pyrochlore-type scandium disilicate, Sc on the Si site / r2SCAN with HSE06 band edges (remark: further charges may be stable) / number of unpaired electrons per defect of charge 0 1 / number of unpaired electrons per defect of charge -1 0.00
Zn2Ge2As3P (space group C2), Ce on Zn's site / r2SCAN with HSE06 band edges / number of unpaired electrons per defect of charge +1 1
B-tantala (space group C2/c), O-site H, site 8f at 0.11 0.45 0.97 / r2SCAN with HSE06 band edges (remark: further charges may be stable) / number of unpaired electrons per defect of charge +1 0.00 / number of unpaired electrons per defect of charge 0 1
barium magnesium disilicate (space group C2/c), Ba-site K / r2SCAN with HSE06 band edges (remark: further charges may be stable) / number of unpaired electrons per defect of charge 0 1 / number of unpaired electrons per defect of charge -1 0.00
SnTiO$_3$ (space group P2$_1$/m), Sn-site Sb / r2SCAN+rVV10 with HSE06 band edges (remark: further charges may be stable) / number of unpaired electrons per defect of charge +1 0.00 / number of unpaired electrons per defect of charge 0 1 / number of unpaired electrons per defect of charge -3 0.00
SnTiO$_4$ (space group Cm), Ti self-interstitial / r2SCAN with HSE06 band edges (remark: further charges may be stable) / number of unpaired electrons per defect of charge +4 0.00 / number of unpaired electrons per defect of charge +3 1 / number of unpaired electrons per defect of charge +2 0.00
BiAlNi$_2$Ti$_2$ (space group I-42d), Bi vacancy / r2SCAN with HSE06 band edges / number of unpaired electrons per defect of charge +1 0.00 / number of unpaired electrons per defect of charge 0 1
ordered Sr$_{0.5}$Ca$_{0.5}$O (space group I4$_1$/amd), Ca-site Li / r2SCAN with HSE06 band edges / number of unpaired electrons per defect of charge +1 0.00 / number of unpaired electrons per defect of charge 0 1 / number of unpaired electrons per defect of charge -1 0.00
monoclinic RbTaO3 (space group C2/m), Cl on O's site, site 4i at 0.33 0 0.91 / r2SCAN with HSE06 band edges / number of unpaired electrons per defect of charge +1 0.00 / number of unpaired electrons per defect of charge 0 1 / number of unpaired electrons per defect of charge -1 0.00
In$_3$AgP$_2$Se$_2$ (space group P-4m2), Se-site N / r2SCAN+rVV10 with HSE06 band edges / number of unpaired electrons per defect of charge 0 1 / number of unpaired electrons per defect of charge -1 0.00
cubic diamond (carbon), substitutional Mg dopant / r2SCAN with HSE06 band edges / number of unpaired electrons per defect of charge +1 3 / number of unpaired electrons per defect of charge 0 2 / number of unpaired electrons per defect of charge -1 1 / number of unpaired electrons per defect of charge -2 0.00
Mo$_2$RuSe$_4$ (space group P-1), Se-site N, site 2i at 0.37 0.63 0.27 / r2SCAN with HSE06 band edges (remark: further charges may be stable) / number of unpaired electrons per defect of charge 0 1 / number of unpaired electrons per defect of charge -1 0.00
ordered Cd$_{0.5}$Zn$_{0.5}$Se (space group P3m1), Zn vacancy / r2SCAN+rVV10 with HSE06 band edges / number of unpaired electrons per defect of charge +2 0.00 / number of unpaired electrons per defect of charge 0 0.00 / number of unpaired electrons per defect of charge -1 1 / number of unpaired electrons per defect of charge -2 0.00
Li3BN2 (space group P21/c), C on N's site, site 4e at 0.07 0.56 0.78 / r2SCAN with HSE06 band edges / number of unpaired electrons per defect of charge +1 2 / number of unpaired electrons per defect of charge 0 1 / number of unpaired electrons per defect of charge -1 0.00
CuYBaSe$_3$ (space group Cmcm), Cu-site Co / r2SCAN+rVV10 with HSE06 band edges (remark: further charges may be stable) / number of unpaired electrons per defect of charge +1 3 / number of unpaired electrons per defect of charge 0 2
WO$_8$P$_2$ (space group C2/m), W-site Nb / r2SCAN+rVV10 with HSE06 band edges (remark: further charges may be stable) / number of unpaired electrons per defect of charge 0 1 / number of unpaired electrons per defect of charge -1 0.00